First-principles data

Q: What does r²SCAN with HSE06 band edges give for a silicon vacancy in scheelite-type ZrSiO4 (remark: further charges may be stable)?
A: The number of unpaired electrons in the +3 charge state is 3, the number of unpaired electrons in the +2 charge state is 2, the number of unpaired electrons in the +1 charge state is 1, the number of unpaired electrons in the -1 charge state is 1 and the number of unpaired electrons in the -4 charge state is 0.00.

Q: What does r2SCAN meta-GGA give for Y2Te4SO14 (space group #2)?
A: The electron effective mass mn* (density of states) is 3.9 m_e, the effective density of states at the conduction band edge at 300 K is 2e+20 per cm³, the gap to the next-higher conduction band is 0.13 eV, the effective mass (holes) is 6.9 m_e, the m*_DOS,h is 9.8 m_e and the effective valence band density of states (300 K) is 7.7e+20 per cm³.

Q: What does r²SCAN+rVV10 give for SrIn2As2 (space group P63/mmc) (at 600 K)?
A: The lattice component of thermal conductivity (κl) is 2.6 W/(m·K), the kL (no isotope scattering) is 2.6 W/(m·K), the lattice thermal conductivity including grain-boundary scattering (100 nm grains) is 1.9 W/(m·K), the phonon thermal diffusivity Dph is 1.8 mm²/s, the CV is 1.46 MJ/(m³ K) and the anharmonic phonon linewidth as a percentage of phonon frequency (weighted by heat capacity) is 2.1.

Task: estimate the r2SCAN meta-GGA result for bronze-phase TiO2.
Answer: shear modulus 67.5 GPa, Young's modulus E 182 GPa, Poisson ratio 0.35, theoretical density 3.72 g/cm³, K 199 GPa and elastic anisotropy index Aᵁ 0.44
Experiment gives it a density of 3.73 g/cm³ (TiO2(B), monoclinic). Experiment gives TiO2 (rutile, P42/mnm) a shear modulus of 108.1 GPa (isotropic polycrystalline average), a Young's modulus of 283 GPa (ceramic), a Poisson's ratio of 0.28 and a bulk modulus of 210 GPa.